Calculated properties

At the r2SCAN+rVV10 level, Na2LaBiSe4 in P2/m shows a closest Bi–Se contact distance of 2.95 Å, a closest La–Se contact distance of 3.00 Å and a closest Na–Se contact distance of 3.01 Å.

At the DFT-r2SCAN level, CoIrS4 in P2_1/c shows a shortest S–S bond length of 2.14 Å, a closest Co–S contact distance of 2.35 Å and a closest Ir–S contact distance of 2.36 Å.

At the DFT-r2SCAN level, Zr3TaN4 in R-3m shows a closest Ta–N contact distance of 2.21 Å and a closest Zr–N contact distance of 2.28 Å.

At the DFT-r2SCAN level, Ta2W4Mo in R-3m shows a shortest W–W bond length of 2.68 Å and a closest Ta–Mo contact distance of 2.76 Å.

At the DFT-r2SCAN level, Zr11Ni4Zn9 in Cmmm shows a closest Zr–Ni contact distance of 2.57 Å, a shortest Zn–Zn bond length of 2.69 Å, a closest Ni–Zn contact distance of 2.70 Å and a closest Zr–Zn contact distance of 2.84 Å.

At the DFT-r2SCAN level, Y2NiAl4Ge2 in I4/mmm shows a closest Ni–Al contact distance of 2.44 Å, a closest Al–Ge contact distance of 2.75 Å and a closest Y–Ge contact distance of 2.95 Å.

At the r2SCAN+rVV10 level, fluorine (F) in Cmce shows a shortest F–F bond length of 1.40 Å.

At the DFT-r2SCAN level, La2CoNi2 in C2/m shows a closest Co–Ni contact distance of 2.30 Å, a closest La–Ni contact distance of 2.95 Å and a closest La–Co contact distance of 3.02 Å.

At the r2SCAN+rVV10 level, K3Bi2ScS6 in C2/m shows a closest Sc–S contact distance of 2.64 Å, a closest Bi–S contact distance of 2.82 Å and a closest K–S contact distance of 3.11 Å.

According to DFT-r2SCAN, Li3ReO4 in P2/c has a closest Re–O contact distance of 1.89 Å and a closest Li–O contact distance of 1.97 Å.

According to DFT-r2SCAN, Hf2Zn2C in R-3m has a closest Hf–C contact distance of 2.25 Å and a shortest Zn–Zn bond length of 2.65 Å.

At the DFT-r2SCAN level, NbRuPt2 in P4/mmm shows a closest Nb–Ru contact distance of 2.73 Å and a shortest Pt–Pt bond length of 2.73 Å.

According to r2SCAN+U, Sc2HfVO6 in R3 has a closest Hf–O contact distance of 2.04 Å, a closest Sc–O contact distance of 2.04 Å and a closest V–O contact distance of 2.16 Å.

According to DFT-r2SCAN, CaNi2Zn9 in I4_1/amd has a closest Ni–Zn contact distance of 2.48 Å and a closest Ca–Zn contact distance of 3.23 Å.

At the DFT-r2SCAN level, Sc5SeS4 in Immm shows a closest Sc–S contact distance of 2.57 Å and a closest Sc–Se contact distance of 2.63 Å.

At the DFT-r2SCAN level, cesium metaphosphate (CsPO3) in P2_1/c shows a closest P–O contact distance of 1.49 Å and a closest Cs–O contact distance of 3.08 Å.

According to DFT-r2SCAN, LaGa2 in P6/mmm has a shortest Ga–Ga bond length of 2.48 Å and a closest La–Ga contact distance of 3.35 Å.

At the DFT-r2SCAN level, Zr3Ni8Au in P3m1 shows a shortest Ni–Ni bond length of 2.38 Å, a closest Zr–Ni contact distance of 2.70 Å and a closest Ni–Au contact distance of 2.76 Å.

According to DFT-r2SCAN, K5Pr4Si4O16F in I-4 has a closest Si–O contact distance of 1.63 Å, a closest Pr–O contact distance of 2.44 Å, a closest K–O contact distance of 2.57 Å, a closest Pr–F contact distance of 2.72 Å and a closest K–F contact distance of 2.76 Å.

According to r2SCAN+U, Ba2CuMoO6 in C2 has a closest Mo–O contact distance of 1.87 Å, a closest Cu–O contact distance of 1.96 Å and a closest Ba–O contact distance of 2.69 Å.

At the r2SCAN+rVV10 level, C6H16MgO8 in P2_1/c shows a closest H–O contact distance of 0.97 Å, a closest H–C contact distance of 1.09 Å, a closest C–O contact distance of 1.26 Å and a closest Mg–O contact distance of 2.06 Å.

At the r2SCAN+rVV10 level, IrSBr in Pmmn shows a closest Ir–S contact distance of 2.34 Å and a closest Ir–Br contact distance of 2.54 Å.

At the DFT-r2SCAN level, Ti2Sb in I4/mmm shows a closest Ti–Sb contact distance of 2.77 Å and a shortest Ti–Ti bond length of 2.79 Å.

At the DFT-r2SCAN level, ZrTi2Mn9 in C2/m shows a shortest Mn–Mn bond length of 2.41 Å, a closest Ti–Mn contact distance of 2.79 Å and a closest Zr–Mn contact distance of 2.88 Å.